Calculated properties

| compound | symmetry | functional | result |
|---|---|---|---|
| Fm-3m Cu(100) on I-42d ZnSnAs2(100) | - | r2SCAN+rVV10 | minimum interfacial distance 2.40 Å; dipole potential step across the interface 0.404 eV |
| Ba3NbAs4 | Pnma | HSE06 | theoretical bandgap 0.00 eV |
| Al2 Au8 Zn1 | C2/m, no. 12 | r2SCAN | bare Drude plasma energy 5.88 eV; lowest unscreened intraband plasma energy over electric-field directions 5.58 eV; −Re(ε)/Im(ε) at a wavelength of 633 nm 0.83; solar absorptivity of the opaque material 27 %; visible light transmittance of a 10 nm film 20 %; energy width ΔE of the hyperbolic window 0.00 eV |
| Al1 Cu1 Hg2 Te4 | Pmn21, no. 31 | HSE06+D3 | atomic volume 29.6 Å^3/atom |